Calculated properties

Compound	Symmetry	System	Method	Result
AlMg$_2$SbO$_6$	No. 146	conduction electrons	HSE06+SOC	Seebeck coefficient at 900 K (doping 1e+18 per cm³) -524 μV/K; Seebeck coefficient at 900 K (doping 1e+19 per cm³) -327 μV/K; Seebeck coefficient at 900 K (doping 1e+20 per cm³) -148 μV/K
Ga$_2$Cu$_3$Ni$_3$	No. 47	-	PBEsol	lowest optical phonon at the zone centre (negative if imaginary) 137.6 cm⁻¹
Ga$_4$ZnBa$_2$Ge$_3$	No. 115	-	r²SCAN	interband ε2 (0.5 eV) 35; interband ε2 (0.75 eV) 27; interband ε2 (1 eV) 34; interband ε2 (1.25 eV) 29; interband ε2 (1.5 eV) 30; interband ε2 (2 eV) 24
GaY$_4$TeS$_2$	No. 10	-	r²SCAN	reflectance (450 nm) 31 %; reflectance (550 nm) 36 %; reflectance (633 nm) 41 %; reflectance (650 nm) 42 %
AgLa$_2$Si$_3$(111)	No. 69	-	RPBE	adsorption energy of whole N2 in RPBE -0.16 eV
Bi$_3$Y$_6$Sb$_2$Te	No. 12	-	r2SCAN+rVV10	field gradient Vzz (Sb) -1.00 ×10²¹ V/m²; field gradient's asymmetry (Sb) 0.71; quadrupole coupling size (Sb) 13.1 MHz; highest NQR line (Sb) 3.64 MHz; field gradient Vzz (Te) 1.67 ×10²¹ V/m²; field gradient's asymmetry (Te) 0.97
NaAg3HfS4	P-43m	-	MACE-MPA-0+D3(BJ) (machine-learned potential)	lowest optical phonon at the zone centre (negative if imaginary) 26.30 cm⁻¹
SnCo$_2$NiO$_6$	No. 146	-	r2SCAN+U+rVV10	volume 9.8 Å³/atom